Computed values

Task: estimate the HSE06 result for orthorhombic HfO<sub>4</sub>Sn (space group Cmmm) (temperature: 300).
Answer: κ<sub>L</sub>,c (300 K, BTE, HSE06) 47.79 W/(m·K)

Q: What does HSE06 give for AgAlSnS4 (space group I-4) (temperature: 300)?
A: The κ<sub>L</sub>,c (300 K, BTE, HSE06) is 2.46 W/(m·K).